At the r2SCAN+rVV10 level, Pr<sub>4</sub>SbTe<sub>3</sub> in No. 139 (remark: 88% if the elements aren't told apart) shows a share of the equilibrium shape on its main form of face of 59 %.
At the r2SCAN+rVV10 level, Fe<sub>5</sub>Si in No. 164 (remark: 44% if the elements aren't told apart) shows a share of the equilibrium shape on its main form of face of 22 %.
At the r²SCAN level, BiLa<sub>2</sub>Te in No. 141 (remark: 100% if the elements aren't told apart) shows a share of the equilibrium shape on its main form of face of 66 %.